DFT results

Task: estimate the PBEsol+DMFT result for CoGe2V (P4/nmm, no. 129) ((001) plane strained biaxially by -1%).
Answer: Sommerfeld constant 9.776 mJ/(mol K²)

Q: What does r²SCAN+rVV10 give for CaYbPI (R3m)?
A: The energy above the ground-state hull is 6 meV atom⁻¹, the crystal binding energy relative to isolated atoms is 3.99 eV/atom, the Fermi-level density of states is 0.43 per eV per atom, the γ_band is 4.04 mJ/(mol K²), the mass density is 5.48 g/cm^3 and the formation energy per atom including spin-orbit coupling is -1.609 eV/atom.

Q: What does PBEsol+DMFT give for In4FeRu3Ga4 (Imm2)?
A: The Sommerfeld constant is 31.57 mJ/(mol K²).

Task: estimate the r²SCAN result for Hf3O8Zr (P1, no. 1).
Answer: mean atomic volume Vat (T = 300 K) 11.30 A^3/atom, crystal density (300 K) 9.24 g/cm^3, static bulk modulus 219 GPa, bulk modulus of elasticity at 0 K 212 GPa, bulk modulus of elasticity at 300 K 207 GPa and Cp at 300 K 229 J/(mol K)

Task: estimate the r²SCAN, harmonic result for Mo2V (P-3m1, no. 164).
Answer: upper edge divided by lower edge of the lowest-frequency gap in the r2SCAN phonon spectrum (set to 1 without a gap) 1, zero-point energy (ZPE) calculated with r2SCAN 40.7 meV atom⁻¹ and harmonic vibrational entropy at 298 K from r2SCAN 77.1 J/(mol K)

Q: What does r²SCAN give for GaS2SeY4 (P2/m, no. 10)?
A: The energy above the ground-state hull is 36 meV atom⁻¹, the crystal binding energy relative to isolated atoms is 5.31 eV/atom, the Fermi-level density of states is 0.38 per eV per atom, the γ_band is 7.12 mJ/(mol K²) and the mass density is 5.11 g/cm^3.

Task: estimate the r²SCAN result for gallium antimonate (GaSbO4) (P21/c, no. 14).
Answer: phonon entropy Sph(50 K) 3.6 J/(mol K), phonon entropy Sph(100 K) 19.2 J/(mol K), phonon entropy Sph(200 K) 59.4 J/(mol K), phonon entropy Sph(298 K) 97.8 J/(mol K), phonon entropy Sph(600 K) 184.2 J/(mol K) and phonon entropy Sph(1000 K) 256.2 J/(mol K)

Task: estimate the r²SCAN result for Cr3Mg2S8Sc (R-3m, no. 166).
Answer: phonon entropy Sph(50 K) 17 J/(mol K), phonon entropy Sph(100 K) 78 J/(mol K), phonon entropy Sph(200 K) 223 J/(mol K), phonon entropy Sph(298 K) 337 J/(mol K), phonon entropy Sph(600 K) 564 J/(mol K) and phonon entropy Sph(1000 K) 739 J/(mol K)